Calculated properties

With r2SCAN+SOC, we obtain for In2TeSe4 (I4/m) a S (undoped, 900 K) of -732 μV/K. Calculations on Dy2O2Te (dysprosium oxytelluride) (I4/mmm) with HSE06 yield an intrinsic a-axis thermopower at 900 K of 539 μV/K and an intrinsic Scc(900 K) of 1029 μV/K. With HSE06+SOC, we obtain for As2P (C2/m) a S (undoped, 900 K) of -242 μV/K. With r2SCAN+SOC, we obtain for AgGaO2 (Pna21) (remark: The undoped crystal's own electrons and holes change the coefficient by 10 μV/K or more up to 10¹⁹ per cm³ at 600 K and up to 10²⁰ at 900 K, and the second set's often at heavier doping and lower temperature too. Those values, of which some even have their sign reversed, hang on the gap, and on giving electrons and holes the same relaxation time. r2SCAN usually makes a gap too narrow. HSE06 gives these bands a gap of 1.78 eV; The holes are so heavy that they may hop rather than move in bands, which the calculation assumes) a S (undoped, 600 K) of -458 μV/K and a S (undoped, 900 K) of -305 μV/K. With r2SCAN+SOC, we obtain for Ru3Nb2Si2 (R3m) (remark: The undoped crystal's own electrons and holes change the coefficient by 10 μV/K or more up to 10¹⁸ per cm³ at 300 K, up to 10²⁰ at 600 K and up to 10²⁰ at 900 K, and the second set's often at heavier doping and lower temperature too. Those values, of which some even have their sign reversed, hang on the gap, and on giving electrons and holes the same relaxation time. HSE06 gives these bands a gap of 0.65 eV) an intrinsic a-axis thermopower at room temperature of -65 μV/K, an intrinsic a-axis thermopower at 600 K of -43 μV/K, an intrinsic a-axis thermopower at 900 K of -41 μV/K, an intrinsic Scc(300 K) of -452 μV/K, an intrinsic Scc(600 K) of -246 μV/K and an intrinsic Scc(900 K) of -174 μV/K. With r2SCAN+SOC, we obtain for ZrGeTe4 (Cmc2_1) (remark: The undoped crystal's own electrons and holes change the coefficient by 10 μV/K or more up to 10¹⁹ per cm³ at 600 K and up to 10¹⁹ at 900 K, and the second set's often at heavier doping and lower temperature too. Those values, of which some even have their sign reversed, hang on the gap, and on giving electrons and holes the same relaxation time. r2SCAN usually makes a gap too narrow. HSE06 gives these bands a gap of 0.62 eV) an intrinsic a-axis thermopower at room temperature of -190 μV/K, an intrinsic a-axis thermopower at 600 K of -116 μV/K, an intrinsic a-axis thermopower at 900 K of -43 μV/K, a thermopower S (undoped, b direction, 300 K) of -186 μV/K, a thermopower S (undoped, b direction, 600 K) of -100 μV/K and a thermopower S (undoped, b direction, 900 K) of -69 μV/K. Calculations on CdCuAgGeSe4 (I-4) with r2SCAN+SOC (remark: The undoped crystal's own electrons and holes change the coefficient by 10 μV/K or more up to 10¹⁸ per cm³ at 300 K, up to 10¹⁹ at 600 K and up to 10²⁰ at 900 K, and the second set's often at heavier doping and lower temperature too. Those values, of which some even have their sign reversed, hang on the gap, and on giving electrons and holes the same relaxation time. r2SCAN usually makes a gap too narrow. HSE06 gives these bands a gap of 0.76 eV) yield an intrinsic a-axis thermopower at room temperature of -175 μV/K, an intrinsic a-axis thermopower at 600 K of -101 μV/K, an intrinsic a-axis thermopower at 900 K of -78 μV/K, an intrinsic Scc(300 K) of -180 μV/K, an intrinsic Scc(600 K) of -108 μV/K and an intrinsic Scc(900 K) of -86 μV/K. With HSE06+SOC, we obtain for SrAg2SnSe2S2 (C2) a S (undoped, 600 K) of -109 μV/K and a S (undoped, 900 K) of -59 μV/K. Calculations on Ag2AuAlF6 (C2/m) with r2SCAN+SOC yield an undoped Seebeck coefficient along the best-conducting direction at 900 K of -931 μV/K, an intrinsic thermopower along the second most conductive direction at 900 K of -748 μV/K and a Seebeck coefficient α without doping (third most conductive axis, T = 900 K) of -44 μV/K. With HSE06+SOC, we obtain for BeCd4Te5 (I-4) an intrinsic a-axis thermopower at 900 K of -563 μV/K and an intrinsic Scc(900 K) of -582 μV/K. Calculations on In2BaAs2 (P2/m) with HSE06+SOC yield an undoped Seebeck coefficient along the best-conducting direction at 600 K of -149 μV/K, an undoped Seebeck coefficient along the best-conducting direction at 900 K of -94 μV/K, an intrinsic thermopower along the second most conductive direction at 600 K of -431 μV/K, an intrinsic thermopower along the second most conductive direction at 900 K of -301 μV/K, a Seebeck coefficient α without doping (third most conductive axis, T = 600 K) of -381 μV/K and a Seebeck coefficient α without doping (third most conductive axis, T = 900 K) of -270 μV/K. With HSE06+SOC, we obtain for GaYI (P-3m1) a S (undoped, 300 K) of -62 μV/K, a S (undoped, 600 K) of -78 μV/K and a S (undoped, 900 K) of -86 μV/K. Calculations on Pt4SeS3 (P-4m2) with HSE06+SOC yield an intrinsic a-axis thermopower at 900 K of -45 μV/K and an intrinsic Scc(900 K) of -555 μV/K. Calculations on SrAu2P4 (Fddd) with HSE06+SOC yield an intrinsic a-axis thermopower at room temperature of 198 μV/K, an intrinsic a-axis thermopower at 600 K of 144 μV/K, an intrinsic a-axis thermopower at 900 K of 125 μV/K, a thermopower S (undoped, b direction, 300 K) of 296 μV/K, a thermopower S (undoped, b direction, 600 K) of 132 μV/K and a thermopower S (undoped, b direction, 900 K) of 79 μV/K. With HSE06+SOC, we obtain for Sc4GeTe4 (C2/m) a Seebeck coefficient α without doping (third most conductive axis, T = 300 K) of -14 μV/K, a Seebeck coefficient α without doping (third most conductive axis, T = 600 K) of -18 μV/K and a Seebeck coefficient α without doping (third most conductive axis, T = 900 K) of -16 μV/K. With r2SCAN+SOC, we obtain for Ta3S5 (P1) (remark: The undoped crystal's own electrons and holes change the coefficient by 10 μV/K or more up to 10²⁰ per cm³ at 300 K, up to 10²⁰ at 600 K and up to 10²⁰ at 900 K, and the second set's often at heavier doping and lower temperature too. Those values hang on the overlap, and on giving electrons and holes the same relaxation time. r2SCAN can close a real gap. HSE06 gives these bands no gap) a S (undoped, 300 K) of 6 μV/K, a S (undoped, 600 K) of 22 μV/K and a S (undoped, 900 K) of 47 μV/K.